DFT results

[r2SCAN+rVV10] Ru(0001) deposited on fluorite-structured ThO2(111) (remark: this method failed a lab check: a work of adhesion's change between two substrates): work of separation = 1.30 J/m^2, adhesion work (no more than twice the surface energy of the metal) = 1.30 J/m^2, Young contact angle θY = 127 °
[r2SCAN+rVV10] film of RhF3(10-14) on MgTe2(110): work of separation = 2.68 J/m^2, minimum atom–atom distance between film and substrate = 1.85 angstrom, dipole-induced potential shift at the interface = 2.17 eV
[r2SCAN+rVV10] film of Tm(0001) on LaMg2(111): work of separation = 2.24 J/m^2, minimum atom–atom distance between film and substrate = 3.26 angstrom, Φ(film) − Φ(substrate) = -0.455 eV
[r2SCAN+rVV10] film of ZrTe(11-20) on hexagonal ZnS(0001)A [4H polytype] (remark: this method failed a lab check: work of separation): work of separation = 1.38 J/m^2